r2SCAN predicts that CaTa₂Ru₃ in P4/mmm (remark: metallic, and in good metals electrons carry most of the heat) has a bulk modulus divided by modulus of rigidity of 1.77, a compressional wave velocity of 4.83 km/s, a vt of 2.74 km/s, a mean acoustic wave velocity of 3.05 km/s, a ΘD of 352 K and a lower limit of lattice thermal conductivity of 0.86 W/(m·K).